[DFT-PBEsol] CuAu-ordered GaAlAs2 (P-4m2) (remark: without LO-TO splitting): highest optical phonon frequency at Γ = 367 cm⁻¹
[r2SCAN+rVV10] NaSrHgBi (P4/nmm, No. 129): ρ_calc = 7.29 g cm⁻³, energy relative to the most stable decomposition products = 21 meV per atom, atomisation energy per atom = 2.28 eV atom⁻¹